[r²SCAN+U] CaCoO3 [No. 2]: zz component of the Ca electric-field-gradient tensor in its principal axis system = 2.35 ×10²¹ V/m², Ca quadrupolar asymmetry parameter ηQ = 0.72, Ca NQCC (absolute value) = 2.32 MHz, highest nuclear quadrupole resonance frequency of calcium = 0.469 MHz
[r2SCAN] Ca7Ni4Ge13 [No. 83]: zz component of the Ni electric-field-gradient tensor in its principal axis system = -3.52 ×10²¹ V/m², Ni quadrupolar asymmetry parameter ηQ = 0.18, Ni NQCC (absolute value) = 13.8 MHz, highest nuclear quadrupole resonance frequency of nickel = 6.94 MHz
[r²SCAN+rVV10] C11H14N3O5P [P-1]: zz component of the P electric-field-gradient tensor in its principal axis system = -6.44 ×10²¹ V/m², P quadrupolar asymmetry parameter ηQ = 0.83
[r²SCAN+rVV10] Sr2InBi4 [I4/mmm]: zz component of the Sr electric-field-gradient tensor in its principal axis system = 2.07 ×10²¹ V/m², Sr quadrupolar asymmetry parameter ηQ = 0.71, Sr NQCC (absolute value) = 15.3 MHz, highest nuclear quadrupole resonance frequency of strontium = 2.44 MHz, zz component of the In electric-field-gradient tensor in its principal axis system = 5.16 ×10²¹ V/m², In quadrupolar asymmetry parameter ηQ = 0.00
[r²SCAN+rVV10] Tl2SnGeBr6 [No. 14]: zz component of the Tl electric-field-gradient tensor in its principal axis system = -3.74 ×10²¹ V/m², Tl quadrupolar asymmetry parameter ηQ = 0.11, zz component of the Sn electric-field-gradient tensor in its principal axis system = 1.01 ×10²¹ V/m², Sn quadrupolar asymmetry parameter ηQ = 0.30, zz component of the Ge electric-field-gradient tensor in its principal axis system = 0.30 ×10²¹ V/m², Ge quadrupolar asymmetry parameter ηQ = 0.74
[r²SCAN+rVV10] NaCd2ScCl8 [No. 10]: zz component of the Na electric-field-gradient tensor in its principal axis system = -0.38 ×10²¹ V/m², Na quadrupolar asymmetry parameter ηQ = 0.97, Na NQCC (absolute value) = 0.956 MHz, highest nuclear quadrupole resonance frequency of sodium = 0.548 MHz, zz component of the Cd electric-field-gradient tensor in its principal axis system = 2.76 ×10²¹ V/m², Cd quadrupolar asymmetry parameter ηQ = 0.79
[r²SCAN+rVV10] KNbOI4 [No. 5]: zz component of the K electric-field-gradient tensor in its principal axis system = 0.70 ×10²¹ V/m², K quadrupolar asymmetry parameter ηQ = 0.46, K NQCC (absolute value) = 1.02 MHz, highest nuclear quadrupole resonance frequency of potassium = 0.529 MHz, zz component of the Nb electric-field-gradient tensor in its principal axis system = -13.3 ×10²¹ V/m², Nb quadrupolar asymmetry parameter ηQ = 0.13
[r²SCAN+rVV10] BaAgTaS4 [P21/m]: zz component of the Ta electric-field-gradient tensor in its principal axis system = -14.4 ×10²¹ V/m², Ta quadrupolar asymmetry parameter ηQ = 0.11, Ta NQCC (absolute value) = 1105 MHz, highest nuclear quadrupole resonance frequency of tantalum = 236 MHz